Calculated properties

HSE06 predicts that monoclinic RbMn5Se8 [C2/m] has a calculated gap of one spin of 2.20 eV. r2SCAN predicts that L21 Ru2MnSi has a calculated band gap of 0.0 eV. HSE06 predicts that YAcCr2O8 [F222] has a calculated least direct gap of 2.24 eV and a calculated band gap with spin-orbit coupling of 2.12 eV. r2SCAN+rVV10 with HSE06 band edges predicts that rhombohedral InSe(0001)/orthorhombic MgB7(011), fit 2 has a valence offset (film less substrate) of 0.123 eV and a conduction offset (film less substrate) of -0.906 eV. r2SCAN+U+rVV10 shifted to the HSE06 gap gives monoclinic (NH3OH)2TiF6·2H2O [P2_1/c] an onset of direct absorption at 1 per μm of 5.96 eV, a calculated onset above band gap of 0.10 eV, an onset of direct absorption at 10 per μm of 7.36 eV, a direct absorption at 589 nm of 0.00 per μm and an efficiency of an ideal solar cell 0.5 μm thick by direct absorption of 0.0 %. r2SCAN with spin–orbit coupling predicts that electrons as charge carriers in monoclinic Ag2In2TeS3 [C2] (remark: The undoped crystal's own electrons and holes change the coefficient by 10 μV/K or more up to 10¹⁸ per cm³ at 900 K, and the second set's often at heavier doping and lower temperature too. Those values hang on the gap, and on giving electrons and holes the same relaxation time. r2SCAN usually makes a gap too narrow. HSE06 gives these bands a gap of 1.29 eV) has a Seebeck coefficient at 900 K (doping 1e+18 per cm³) of -357 μV/K, a Seebeck coefficient at 900 K (doping 1e+19 per cm³) of -195 μV/K and a Seebeck coefficient at 900 K (doping 1e+20 per cm³) of -73 μV/K. r2SCAN gives MgGaRhO4 [Imma] a field gradient Vzz (Mg) of 0.87 ×10²¹ V/m², a field gradient's asymmetry (Mg) of 0.43, a quadrupole coupling size (Mg) of 4.18 MHz, a highest NQR line (Mg) of 1.21 MHz, a field gradient Vzz (Ga) of -3.76 ×10²¹ V/m² and a field gradient's asymmetry (Ga) of 0.37. r2SCAN predicts that the (110) facet of α-MgSO4 (terminated by half a layer of Mg over O) has an outer atoms move out from slab middle (Mg) of -1.10 Å.